Calculated properties

PBEsol+DMFT run on Fe3CrTa4 in I4/mmm, #139 finished: largest local d moment surviving at long times in the paramagnet = 0.771 μB, instantaneous d-shell moment (maximum over sites) = 1.817 μB, quasiparticle mass renormalisation = 1.797
PBEsol+DMFT run on InPd4Ni in Cmmm, #65, external pressure of 1.5 GPa finished: largest local d moment surviving at long times in the paramagnet = 0.751 μB, instantaneous d-shell moment (maximum over sites) = 1.052 μB
PBEsol+DMFT run on Ti2PtAl3 in Cmmm finished: largest local d moment surviving at long times in the paramagnet = 0.271 μB, instantaneous d-shell moment (maximum over sites) = 1.647 μB, quasiparticle mass renormalisation = 1.251
PBEsol+DMFT run on Co4ScSb2 in P42/mnm, #136 finished: largest local d moment surviving at long times in the paramagnet = 0.557 μB, instantaneous d-shell moment (maximum over sites) = 1.502 μB
PBEsol+DMFT run on Mo2Zr3 in R-3m, #166, using the Ti3Mo2 cell parameters finished: largest local d moment surviving at long times in the paramagnet = 0.103 μB, instantaneous d-shell moment (maximum over sites) = 1.725 μB, quasiparticle mass renormalisation = 1.050
PBEsol+DMFT run on Mg2NiPdO6 in R3 finished: largest local d moment surviving at long times in the paramagnet = 0.000 μB, instantaneous d-shell moment (maximum over sites) = 1.172 μB
PBEsol+DMFT run on WMoTa4 in Cmmm, #65 finished: largest local d moment surviving at long times in the paramagnet = 0.044 μB, instantaneous d-shell moment (maximum over sites) = 1.725 μB, quasiparticle mass renormalisation = 1.013
PBEsol+DMFT run on MoTa2Se2Te4 in P3m1, #156 finished: largest local d moment surviving at long times in the paramagnet = 0.103 μB, instantaneous d-shell moment (maximum over sites) = 1.804 μB, quasiparticle mass renormalisation = 1.012
PBEsol+DMFT run on Ti2Cr2CN3 in Cmm2, +0.5% uniaxial strain along [001] finished: largest local d moment surviving at long times in the paramagnet = 2.490 μB, instantaneous d-shell moment (maximum over sites) = 2.865 μB
PBEsol+DMFT run on SrV2O6 (strontium metavanadate) in P-31m, #162 finished: largest local d moment surviving at long times in the paramagnet = 0.000 μB, instantaneous d-shell moment (maximum over sites) = 1.433 μB
PBEsol+DMFT run on FeAlGe in P4/nmm finished: largest local d moment surviving at long times in the paramagnet = 0.246 μB, instantaneous d-shell moment (maximum over sites) = 1.658 μB, quasiparticle mass renormalisation = 1.331
PBEsol+DMFT run on CV2 in P-3m1 finished: largest local d moment surviving at long times in the paramagnet = 0.102 μB, instantaneous d-shell moment (maximum over sites) = 1.770 μB, quasiparticle mass renormalisation = 1.206
PBEsol+DMFT run on Pt4Fe2MoCu in P4/mmm, #123, +1.5% biaxial (001) strain at constant perpendicular cell length finished: largest local d moment surviving at long times in the paramagnet = 2.700 μB, instantaneous d-shell moment (maximum over sites) = 2.891 μB
PBEsol+DMFT run on Pt3TiHf4 in Cmmm, #65 finished: largest local d moment surviving at long times in the paramagnet = 0.880 μB, instantaneous d-shell moment (maximum over sites) = 1.816 μB, quasiparticle mass renormalisation = 1.340
PBEsol+DMFT run on TiSc2N3 in P-3m1, #164 finished: largest local d moment surviving at long times in the paramagnet = 0.069 μB, instantaneous d-shell moment (maximum over sites) = 1.371 μB, quasiparticle mass renormalisation = 1.122
PBEsol+DMFT run on TaRhCoZn in F-43m, neutral Zn vacancy, 32-atom cell finished: largest local d moment surviving at long times in the paramagnet = 0.441 μB, instantaneous d-shell moment (maximum over sites) = 1.466 μB
PBEsol+DMFT run on Cu3Au-type Mn3Ge, (111) plane strained biaxially by +0.8% finished: largest local d moment surviving at long times in the paramagnet = 2.922 μB, instantaneous d-shell moment (maximum over sites) = 3.256 μB
PBEsol+DMFT run on pyrite-type palladium pernitride finished: largest local d moment surviving at long times in the paramagnet = 0.000 μB, instantaneous d-shell moment (maximum over sites) = 0.922 μB
PBEsol+DMFT run on AlTaTiC in P-3m1, #164 finished: largest local d moment surviving at long times in the paramagnet = 0.038 μB, instantaneous d-shell moment (maximum over sites) = 1.551 μB, quasiparticle mass renormalisation = 1.047
PBEsol+DMFT run on Ga2Fe6N in P4/mmm, #123, (001) plane strained biaxially by +2.4% finished: largest local d moment surviving at long times in the paramagnet = 1.610 μB, instantaneous d-shell moment (maximum over sites) = 2.245 μB, quasiparticle mass renormalisation = 3.628
PBEsol+DMFT run on Fe3Mo in Cmcm, #63 finished: largest local d moment surviving at long times in the paramagnet = 2.042 μB, instantaneous d-shell moment (maximum over sites) = 2.489 μB
PBEsol+DMFT run on MnFe7 in I4/mmm, +3.6% shear strain between [100] and [001] finished: largest local d moment surviving at long times in the paramagnet = 1.860 μB, instantaneous d-shell moment (maximum over sites) = 2.642 μB
PBEsol+DMFT run on Al2CuCo2 in Cm, #8 finished: largest local d moment surviving at long times in the paramagnet = 0.499 μB, instantaneous d-shell moment (maximum over sites) = 1.485 μB, quasiparticle mass renormalisation = 1.645
PBEsol+DMFT run on Mo2VPd2Se10 in P-3m1, #164 finished: largest local d moment surviving at long times in the paramagnet = 1.169 μB, instantaneous d-shell moment (maximum over sites) = 2.114 μB, quasiparticle mass renormalisation = 1.662